{"formula": "ZrNbCO", "sg": "P4/mmm", "xc": "DFT (r2SCAN)", "resistivity times mean free path, ρλ (in the basal plane) [10⁻¹⁶ Ω m²]": 6.089, "resistivity times mean free path, ρλ (along c) [10⁻¹⁶ Ω m²]": 14.14}
{"formula": "BaMgCu2", "sg": "R-3m", "case": "on the lattice of BaMgAu2", "xc": "DFT (PBEsol)", "resistivity times mean free path, ρλ (in the basal plane) [10⁻¹⁶ Ω m²]": 13.06, "resistivity times mean free path, ρλ (along c) [10⁻¹⁶ Ω m²]": 23.33}